Calculated properties

DFT-r2SCAN run on Sc₂MoFe₃ (P6₃/mmc) finished: highest spin moment in any atom-centred sphere = 2.37 μB
r2SCAN and r2SCAN+rVV10 run on hexagonal barium bromide (P-62m) finished: maximum Pockels coefficient r_max = 0.41 pm/V, largest EO figure of merit n³r = 2.76 pm/V, maximum electro-optic figure of merit n³r/ε (ε along the field) = 0.30 pm/V